Computed values

* ZrTiO4 [I41md], at 12 GPa: DFT-PBEsol ε_∞ (isotropic average) 6.387, n_∞ (orientational average) 2.527, double refraction (n_e − n_o) 0.140 [experiment: ZrTiO4 (Pbcn): refractive index 2.2 (film, at 500 nm)]
* Ba4RhAsBrCl [#10]: DFT-r2SCAN (remark: doubtful) ε_∞ (isotropic average) 6.418, n_∞ (orientational average) 2.533
* zinc metasilicate [#72]: r2SCAN+D3(BJ) ε_∞ (isotropic average) 2.567, n_∞ (orientational average) 1.602 [experiment: ZnSiO3 (amorphous): refractive index 1.65 (at 589 nm)]
* Ag4HF3 [#221]: DFT-PBEsol (remark: doubtful) ε_∞ (isotropic average) 9.422, n_∞ (orientational average) 3.070
* BaSr2SiO5 [#69]: DFT-r2SCAN ε_∞ (isotropic average) 3.368, n_∞ (orientational average) 1.835
* CsK5H4F2 [C2/m]: DFT-PBEsol ε_∞ (isotropic average) 2.657, n_∞ (orientational average) 1.630
* NaZr2N3 [#164]: DFT-PBEsol ε_∞ (isotropic average) 8.231, n_∞ (orientational average) 2.869, double refraction (n_e − n_o) -0.875
* MgGeSe2 [P-3m1]: DFT-PBEsol (remark: doubtful) ε_∞ (isotropic average) 13.87, average lattice thermal conductivity at room temperature 1.870 W/(m·K), lattice thermal conductivity perpendicular to the c axis at room temperature 1.824 W/(m·K), c-axis lattice thermal conductivity at room temperature 1.963 W/(m·K), average lattice thermal conductivity of the isotopically pure crystal at room temperature 1.886 W/(m·K), n_∞ (orientational average) 3.724
* Mg3Zn4O7 [#160]: r2SCAN+D3(BJ)-ATM ε_∞ (isotropic average) 3.614, n_∞ (orientational average) 1.901
* cubic perovskite lanthanum aluminium oxide: DFT-PBEsol ε_∞ (isotropic average) 4.870, n_∞ (orientational average) 2.207, double refraction (n_e − n_o) 0.000 [experiment: LaAlO3 (R-3c): refractive index 2 (single crystal, at 611 nm); LaAlO3 (phase not stated): electronic permittivity 4]
* CaYAuTe3 [#63]: DFT-PBEsol (remark: doubtful) ε_∞ (isotropic average) 12.32, n_∞ (orientational average) 3.510
* Ca2Zn3Se5 [#160]: DFT-r2SCAN ε_∞ (isotropic average) 5.278, n_∞ (orientational average) 2.297
* BaIn2Te4 [#125]: DFT-PBEsol (remark: doubtful) ε_∞ (isotropic average) 9.243, average lattice thermal conductivity at room temperature 1.191 W/(m·K), lattice thermal conductivity perpendicular to the c axis at room temperature 0.951 W/(m·K), c-axis lattice thermal conductivity at room temperature 1.672 W/(m·K), average lattice thermal conductivity of the isotopically pure crystal at room temperature 1.198 W/(m·K), n_∞ (orientational average) 3.040
* Al2SSe2 [#8]: DFT-PBEsol (remark: doubtful) ε_∞ (isotropic average) 5.891, average lattice thermal conductivity at room temperature 8.514 W/(m·K), average lattice thermal conductivity of the isotopically pure crystal at room temperature 8.879 W/(m·K), n_∞ (orientational average) 2.427
* Ag2LiRhH6 [Fm-3m]: DFT-r2SCAN ε_∞ (isotropic average) 6.231, n_∞ (orientational average) 2.496, double refraction (n_e − n_o) 0.000
* RbKNa2S2 [#99]: DFT-PBEsol ε_∞ (isotropic average) 3.639, n_∞ (orientational average) 1.908, double refraction (n_e − n_o) 0.006
* Ti2Pd2GeSi [#160], +2.4% (0001) biaxial strain, out-of-plane dimension fixed: DFT-PBEsol (remark: doubtful) ε_∞ (isotropic average) 22.01, n_∞ (orientational average) 4.692
* Mg2TaN3 [#12]: r2SCAN+D3(BJ)-ATM ε_∞ (isotropic average) 7.299, n_∞ (orientational average) 2.702
* Mg3CdS3Se [#8]: DFT-r2SCAN ε_∞ (isotropic average) 4.263, n_∞ (orientational average) 2.065
* Tl2HSBr [#99]: DFT (LDA) (remark: doubtful: differences from other cells or methods may come from unequal k-meshes, smearings or other settings) ε_∞ (isotropic average) 7.476
* La2Y3LiS8 [P1]: DFT-r2SCAN ε_∞ (isotropic average) 6.966, n_∞ (orientational average) 2.639
* Ca3SrTa2O9 [#176]: r2SCAN+D3(BJ) ε_∞ (isotropic average) 3.408, n_∞ (orientational average) 1.846, double refraction (n_e − n_o) -0.122
* Mg3Zn2Te5 [I-4m2], +2.25% uniaxial strain along [001]: DFT-PBEsol ε_∞ (isotropic average) 6.831, n_∞ (orientational average) 2.614
* Ba3Be3AsP2H3 [#146]: DFT-r2SCAN ε_∞ (isotropic average) 8.083, n_∞ (orientational average) 2.843
* Cd4BeTe5 [#160], +2% [0001] uniaxial strain: DFT-PBEsol (remark: doubtful) ε_∞ (isotropic average) 8.751, n_∞ (orientational average) 2.958
* CuZn2AlTe4 [#121]: r2SCAN+D4 ε_∞ (isotropic average) 8.208, n_∞ (orientational average) 2.865
* KLi2SbSe2S2 [#42]: r2SCAN+D3(BJ) ε_∞ (isotropic average) 4.601, n_∞ (orientational average) 2.145
* RbVOBr4 [#5]: DFT-PBEsol (remark: doubtful) ε_∞ (isotropic average) 4.842, n_∞ (orientational average) 2.200
* barium triselenide [#113]: DFT-PBEsol (remark: doubtful) ε_∞ (isotropic average) 9.473, n_∞ (orientational average) 3.078
* BeCdSe2 [#122]: DFT-PBEsol ε_∞ (isotropic average) 6.986, n_∞ (orientational average) 2.643, double refraction (n_e − n_o) -0.102
* RbKAu4P2 [I-4]: DFT-r2SCAN (remark: doubtful) ε_∞ (isotropic average) 9.711, n_∞ (orientational average) 3.116
* ZnScGaS3Te [P1]: DFT-r2SCAN ε_∞ (isotropic average) 5.994, n_∞ (orientational average) 2.448